Computed values

| formula | space group | method | remark | result |
|---|---|---|---|---|
| Zr2TiCo6Sn3 | Immm | r2SCAN+rVV10 | - | unit cell volume (24 atoms) 353.5 Å³ |
| VSe2 | P-3m1 | PBE+D3(BJ) | - | unit cell volume (Z = 1) 56.40 Å³ |
| rock-salt lithium chloride | Fm-3m | r2SCAN+D3(BJ)-ATM | - | unit cell volume 130.6 Å³; number of atoms in the cell 8; volume per atom 16.33 Å³ |
| Sr2CuNiCoFeN4 | P1 | r²SCAN | - | volume of the conventional unit cell (Z = 1) 146.1 Å³ |
| PdNi4 | C2/m | EAM (force field) | - | volume of the conventional unit cell 118.6 Å³; number of atoms in the cell 10 |
| MgSnP2 | I-42d | r2SCAN+rVV10 | - | volume of the conventional unit cell (Z = 4) 396.8 Å³ |
| AlGaN2 | Cm | MACE-MPA-0 (machine-learned potential) | - | unit cell volume (16 atoms) 179.0 Å³; volume per atom 11.18 Å³ |
| Li2Cd3GeTe3Se2S | P1 | r2SCAN+rVV10 | - | unit cell volume (Z = 1) 324.1 Å³; volume per atom 27.01 Å³ |
| Ga5N3As2 | C2 | r²SCAN | - | unit cell volume 303.5 Å³; number of formula units Z 2 |
| NaAsCO | R3m | MS2 | - | unit cell volume (hexagonal axes, 12 atoms) 371.4 Å³ |
| ZrRhCu4 | F-43m | r²SCAN | - | unit-cell volume (Z = 4) 318.0 Å³; volume per atom 13.25 Å³ |
| Hf5Mn4Ga | P4/mmm | r²SCAN | - | cell volume 177.4 Å³; number of formula units Z 1 |
| Rh3AgCu2Al2 | Pmmm | LDA | - | volume of the conventional unit cell 103.3 Å³; number of atoms in the cell 8 |
| MnPbSeTe | P4mm | r2SCAN+rVV10 | not the ground state | volume of the unit cell 113.2 Å³; number of formula units Z 1 |
| BCN | P3m1 | r²SCAN | - | cell volume V (6 atoms) 35.04 Å³; volume per atom 5.840 Å³ |
| NaBeSb | P63/mmc | HSE06 | - | unit cell volume 138.4 Å³; number of atoms in the cell 6 |
| SbB2O3F3 | P21 | r2SCAN+rVV10 | - | volume of the unit cell (Z = 2) 213.7 Å³; volume per atom 11.87 Å³ |
| BeCu2SnTe4 | I-42m | r2SCAN+SOC | - | cell volume V (Z = 2) 432.9 Å³ |
| γ-Zn3P2O8 | P21/c | LDA | - | cell volume V 301.6 Å³; number of formula units Z 2 |
| TaCr7 | I4/mmm | PET-OMat-S (machine-learned potential) | - | conventional cell volume 198.7 Å³; number of atoms in the cell 16; volume per atom 12.42 Å³ |
| Zn6VO4(PO4)3 | P1 | r²SCAN | - | conventional cell volume (26 atoms) 336.4 Å³ |
| LuGaO3 | P63/mmc | SevenNet-l3i5 (machine-learned potential) | - | conventional cell volume (10 atoms) 121.3 Å³ |
| PbAg2SiSTe3 | Cm | r²SCAN | - | conventional cell volume (16 atoms) 474.5 Å³ |
| La2ScTaO7 | Cmmm | PBE | - | volume of the unit cell 320.1 Å³; number of formula units Z 2; volume per atom 14.55 Å³ |
| N2S4O2 | P-1 | r2SCAN+D4 | - | volume of the unit cell (16 atoms) 296.5 Å³ |
| MgGeBi2 | R-3m | r2SCAN+rVV10 | - | conventional cell volume (hexagonal axes) 2107 Å³; number of atoms in the cell 72; volume per atom 29.27 Å³ |
| CdZn3Te2Se2 | Pmm2 | r²SCAN | - | cell volume (8 atoms) 216.3 Å³ |
| YAg | P63/mmc | MACE-MPA-0 (machine-learned potential) | - | unit-cell volume (4 atoms) 110.4 Å³ |
| tetragonal calcium titanate | - | PBEsol | - | volume of the conventional unit cell (20 atoms) 220.4 Å³ |
| NiPtP6 | C2/m | r²SCAN | - | unit-cell volume (32 atoms) 509.4 Å³; volume per atom 15.92 Å³ |
| CoPt | Pmma | r²SCAN | - | cell volume 53.44 Å³; number of atoms in the cell 4; volume per atom 13.36 Å³ |
| Na5As2H | Cmc21 | r²SCAN | - | conventional cell volume (32 atoms) 750.1 Å³ |